DFT results

At the r2SCAN meta-GGA level, Ba5Bi6O18 in R-3 shows a total magnetic moment of 0.00 μB per formula unit.
At the r2SCAN+rVV10 level, CsCl-type CoFe shows a total magnetic moment of 4.80 μB per formula unit.
According to r2SCAN meta-GGA, Fe3Al2Si4 in Cmcm has a total magnetic moment of 0.00 μB per formula unit.
At the DFT (PBEsol) level, Fe3Ni2Si3 in P6_3/mcm shows a total magnetic moment of 0.00 μB per formula unit.
According to r2SCAN meta-GGA, TiTa4S10 in P-1 has a total magnetic moment of 0.00 μB per formula unit.
According to r2SCAN+rVV10, Eu2Pd6P3 in P-62m (remark: the magnetic order is undecided) has a total magnetic moment of 13.57 μB per formula unit.
According to r2SCAN meta-GGA, Ba2CaAl3Si3 in P6_3/mcm has a total magnetic moment of 0.00 μB per formula unit.
At the r2SCAN meta-GGA level, SrCaPb2O6 in Pmc2_1 shows a total magnetic moment of 0.00 μB per formula unit.
According to r2SCAN meta-GGA, TmPt2Al in Fm-3m (remark: 4f moments left out) has a total magnetic moment of 0.00 μB per formula unit.
According to r2SCAN+rVV10, NbO(SeO3)F in C2/c has a total magnetic moment of 0.00 μB per formula unit.
At the r2SCAN meta-GGA level, Ba2TiVO6 in Fm-3m shows a total magnetic moment of 1.0 μB per formula unit.
At the DFT (PBE) level, Mn4Pt4N in P4/mmm shows a total magnetic moment of 0.00 μB per formula unit.
At the r2SCAN meta-GGA level, ThZr5N5 in C2/m shows a total magnetic moment of 0.00 μB per formula unit.
According to r2SCAN meta-GGA, sodium sulfate in C2 has a total magnetic moment of 0.00 μB per formula unit.
According to DFT (PBE), IrCo4 in C2/m (remark: another spin order may be lower) has a total magnetic moment of 6.77 μB per formula unit.
At the rev-vdW-DF2 level, Mg3B4 in R-3m shows a total magnetic moment of 0.00 μB per formula unit.
At the DFT (PBEsol) level, Sn2MnO4 in P42/mbc (remark: not the ground state) shows a total magnetic moment of 2.97 μB per formula unit.
At the r2SCAN+rVV10 level, Rh4Si5Se3 in P1 shows a total magnetic moment of 0.00 μB per formula unit.
At the r2SCAN meta-GGA level, BaNbRhO6 in P312 (remark: another spin order may be lower) shows a total magnetic moment of 2.00 μB per formula unit.
At the HSE06 hybrid DFT level, germanium disulfide in I4_1/a shows a total magnetic moment of 0.00 μB per formula unit.
According to r2SCAN meta-GGA, RbNiO in Cmcm has a total magnetic moment of 0.00 μB per formula unit.
According to PBEsol+SOC, HoFe2B2 in I4/mmm has a total magnetic moment of 4.90 μB per formula unit.
According to r2SCAN meta-GGA, CaZnGaSi5As2 in P-3m1 has a total magnetic moment of 0.00 μB per formula unit.
At the r2SCAN meta-GGA level, YVGe3 in P6_3/mmc shows a total magnetic moment of 0.00 μB per formula unit.
According to r2SCAN+rVV10, Li3ScI6 in C2 has a total magnetic moment of 0.00 μB per formula unit.
According to DFT-LDA, VSCl in C2/m has a total magnetic moment of 0.00 μB per formula unit.
At the r2SCAN+rVV10 level, Cu2NiHfTe8 in P-3m1 shows a total magnetic moment of 0.00 μB per formula unit.
According to r2SCAN+U, BaCuHg2F8 in P-1 has a total magnetic moment of 0.00 μB per formula unit.
According to r2SCAN+rVV10, Sr5Si7 in P-62m has a total magnetic moment of 0.00 μB per formula unit.
At the SOGGA level, Na6Fe2O5 in Cm shows a total magnetic moment of 0.00 μB per formula unit.
According to r2SCAN meta-GGA, TaMnFeSn in F-43m has a total magnetic moment of 0.00 μB per formula unit.
At the r2SCAN meta-GGA level, SrAuSiH in P3m1 shows a total magnetic moment of 0.00 μB per formula unit.